Calculated properties

r²SCAN+SOC predicts that SrCuAs (P6<sub>3</sub>/mmc) (remark: The undoped crystal's own electrons and holes change the coefficient by 10 μV/K or more up to 10¹⁹ per cm³ at 300 K, up to 10¹⁹ at 600 K and up to 10²⁰ at 900 K, and the second set's often at heavier doping and lower temperature too. Those values hang on the gap, and on giving electrons and holes the same relaxation time. r2SCAN usually makes a gap too narrow. HSE06 gives these bands a gap of 0.49 eV) has an intrinsic S<sub>aa</sub>(300 K) of 60 uV/K, an intrinsic S<sub>aa</sub>(600 K) of 64 uV/K, an intrinsic S<sub>aa</sub>(900 K) of 62 uV/K and a Seebeck coefficient S<sub>c</sub> of the undoped material at room temperature of 52 uV/K.